CdSnAsP (No. 9) | r2SCAN+rVV10 | cadmium phonon band centre: 99 cm^-1 | tin phonon band centre: 135 cm^-1 | arsenic phonon band centre: 171 cm^-1 | phosphorus phonon band centre: 282 cm^-1
MnSeO3 (P21/c) | r2SCAN+U | manganese phonon band centre: 182 cm^-1 | selenium phonon band centre: 254 cm^-1 | oxygen phonon band centre: 413 cm^-1
Ca<sub>2</sub>PtRhO<sub>6</sub> (No. 12) | r²SCAN | calcium phonon band centre: 225 cm^-1 | platinum phonon band centre: 196 cm^-1 | rhodium phonon band centre: 255 cm^-1 | oxygen phonon band centre: 456 cm^-1
ordered Sr<sub>0.5</sub>Ca<sub>0.5</sub>O (No. 123) | r²SCAN | strontium phonon band centre: 164 cm^-1 | calcium phonon band centre: 198 cm^-1 | oxygen phonon band centre: 312 cm^-1